r²SCAN run on orthorhombic Na₂LiMnAs₂ in Ibam finished: volume of the conventional unit cell (Z = 4) = 497.0 Å³
GGA-PBEsol run on Co2Se3 in R-3 finished: volume of the conventional unit cell (hexagonal axes) = 481.9 Å³, number of atoms in the cell = 30
vdW-DF3-opt2 run on BaBiO2I in Cmcm finished: volume of the conventional unit cell = 497.6 Å³, number of formula units Z = 4
GGA-PBEsol run on monoclinic LaBiO₄ in C2/c finished: volume of the conventional unit cell = 351.7 Å³, number of formula units Z = 4
CHGNet 0.3.0 (machine-learned potential) run on Hf4TiN5 in I4/mmm finished: volume of the conventional unit cell = 226.4 Å³, number of atoms in the cell = 20
MS-B86bl run on NaKHgTe in F-43m finished: volume of the conventional unit cell (Z = 4) = 541.2 Å³
PET-OMAD-S (machine-learned potential) run on CuTlSe2 in I-42d finished: volume of the conventional unit cell = 401.4 Å³, number of formula units Z = 4, volume per atom = 25.09 Å³
r²SCAN run on tetragonal Pr₄YPt₂Bi in I4/mcm finished: volume of the conventional unit cell (32 atoms) = 922.9 Å³, volume per atom = 28.84 Å³
rVV10 run on monoclinic W₃MoS₇O in Pm finished: volume of the conventional unit cell (12 atoms) = 214.9 Å³
r²SCAN run on FeCu3 in I4/mmm finished: volume of the conventional unit cell = 93.84 Å³, number of atoms in the cell = 8
GGA-PBE run on monoclinic PdGeF₈ in C2/c finished: volume of the conventional unit cell (Z = 4) = 549.2 Å³
GGA-PBE run on monoclinic In₂GeSnO₇ in Cm finished: volume of the conventional unit cell = 316.0 Å³, number of atoms in the cell = 22, volume per atom = 14.36 Å³
r²SCAN run on rhombohedral RbHf₃TiN₅ in R3m finished: volume of the conventional unit cell (hexagonal axes, 30 atoms) = 383.1 Å³
r2SCAN+rVV10 run on tetragonal Y₅SiTe₄ in I4/m finished: volume of the conventional unit cell (20 atoms) = 565.4 Å³
r2SCAN+SOC run on tetragonal Nb₃Mo₅ in P-4m2 finished: volume of the conventional unit cell (8 atoms) = 131.0 Å³, volume per atom = 16.38 Å³
r2SCAN+rVV10 run on orthorhombic KBr₃ in Pbca finished: volume of the conventional unit cell = 1049 Å³, number of formula units Z = 8
r²SCAN run on rhombohedral SrNi₁₂Si₆ in R-3m finished: volume of the conventional unit cell (hexagonal axes, 57 atoms) = 729.6 Å³
r²SCAN run on orthorhombic SnSi₂O₆ in C222 finished: volume of the conventional unit cell = 291.0 Å³, number of atoms in the cell = 18
vdW-DF-cx run on rhombohedral As₄Se₃ in R-3m finished: volume of the conventional unit cell (hexagonal axes) = 487.8 Å³, number of atoms in the cell = 21
r²SCAN run on B2 CoGa in Pm-3m finished: volume of the conventional unit cell (Z = 1) = 23.01 Å³
GGA-PBEsol run on tetragonal Ru₃Al₅ in I4mm finished: volume of the conventional unit cell (16 atoms) = 222.6 Å³
GGA-PBE run on ScIrSi3 in I4mm finished: volume of the conventional unit cell (10 atoms) = 164.5 Å³
GGA-PBE run on LiMg6FeO8 in P4/mmm finished: volume of the conventional unit cell (16 atoms) = 151.2 Å³
GGA-PBEsol run on Mn2RuC6N6 in P-31m finished: volume of the conventional unit cell = 204.3 Å³, number of atoms in the cell = 15
r2SCAN+rVV10 run on monoclinic LaScOS₂ in P2₁/m finished: volume of the conventional unit cell = 205.9 Å³, number of formula units Z = 2
GGA-PBEsol run on cubic MgHf₃N₄ in Pm-3m finished: volume of the conventional unit cell = 89.10 Å³, number of formula units Z = 1
SevenNet-0 (machine-learned potential) run on monoclinic BaMoW₂Se₃ in P2₁/m finished: volume of the conventional unit cell (Z = 2) = 327.5 Å³
GGA-PBEsol run on trigonal AgCoRhF₆ in P312 finished: volume of the conventional unit cell = 125.1 Å³, number of atoms in the cell = 9
PBE+D3(BJ) run on HfZr2S6 in C2/m finished: volume of the conventional unit cell = 389.9 Å³, number of formula units Z = 2
r²SCAN run on SnSi7 in P-43m finished: volume of the conventional unit cell = 173.9 Å³, number of formula units Z = 1, volume per atom = 21.74 Å³
PET-MAD-S 1.6 (machine-learned potential) run on rhombohedral AlCu in R-3m finished: volume of the conventional unit cell (hexagonal axes) = 80.26 Å³, number of atoms in the cell = 6, volume per atom = 13.38 Å³
PET-OMAD-S (machine-learned potential) run on hexagonal HfZrCS in P-6m2 finished: volume of the conventional unit cell = 118.1 Å³, number of formula units Z = 2